Ag2SeO4(011) (Fddd)/CaB2O4(001) (Pbcn) by r2SCAN+rVV10 -> separation work 0.48 J/m², shortest nearest-neighbor distance across the interface 2.29 angstrom, interface dipole potential step ΔV -0.04 eV
WO3(001) (P4/nmm)/SnO(001) (P4/nmm) by r2SCAN+rVV10 -> separation work 0.554 J/m², shortest nearest-neighbor distance across the interface 2.98 angstrom, interface dipole potential step ΔV 2.24 eV
TiO2(101) (I41/amd)/ZnTe(110) (F-43m) by r2SCAN+rVV10 -> separation work 0.222 J/m², shortest nearest-neighbor distance across the interface 2.69 angstrom, interface dipole potential step ΔV 0.124 eV
TiW(100) (Fd-3m) [bcc (100)]/TiO2(100) (P42/mnm) by r2SCAN+rVV10 (remark: this method failed a lab check: work of separation) -> separation work 2.28 J/m²
ZnSe(110) (F-43m)/LaOS(111) (Cmce) by r2SCAN+rVV10 -> separation work 0.41 J/m², shortest nearest-neighbor distance across the interface 2.32 angstrom, interface dipole potential step ΔV 0.76 eV
HgF2(111) (Fm-3m)/MoTe2(0001) (P63/mmc) by r2SCAN+rVV10 -> separation work 0.607 J/m², shortest nearest-neighbor distance across the interface 2.73 angstrom, interface dipole potential step ΔV 1.23 eV
RuAl(110) on SiC(10−10) (4H structure) by r2SCAN+rVV10 (remark: this method failed its lab check) -> ideal work of separation (W_sep) 3.27 J/m², min(W_sep, 2γ_metal) 3.27 J/m², Young's contact angle 78 °
Ag2BaSnSe4(010) (I222)/InP(111)B (F-43m) by r2SCAN+rVV10 -> separation work 1.15 J/m², shortest nearest-neighbor distance across the interface 2.27 angstrom, interface dipole potential step ΔV -0.122 eV